DFT results

When SrNbO2N [Ima2] is calculated with r2SCAN, the first-order pressure coefficient of the electronic gap is 10.1 meV/GPa, the calculated band-gap deformation potential dE_g/d ln V is -1.69 eV, the calculated hydrostatic deformation potential of the lowest direct gap (dE/d ln V) is -2.19 eV and the incompressibility K is 167 GPa.
When CsHoCdTe3 [Cmcm] is calculated with r²SCAN+rVV10, the one-dimensional rms displacement of Cs atoms at 0 K is 0.051 Å, the one-dimensional rms displacement of Ho atoms at 0 K is 0.039 Å, the one-dimensional rms displacement of Cd atoms at 0 K is 0.046 Å and the one-dimensional rms displacement of Te atoms at 0 K is 0.041 Å.
We ran r2SCAN on Hf$_2$ZrNi$_4$Bi$_2$Sb$_2$ [I$\bar{4}$2m, #121] and found that its closest Zr–Ni contact distance is 2.55 Å, its closest Ni–Bi contact distance is 2.61 Å, its closest Hf–Ni contact distance is 2.63 Å and its closest Ni–Sb contact distance is 2.65 Å.
When NaCdInBr6 [P312] is calculated with r²SCAN+rVV10 shifted to the HSE06 gap, the ordinary refractive index at 589 nm is 1.98 and the index of refraction for c-polarized light (589 nm) is 1.96.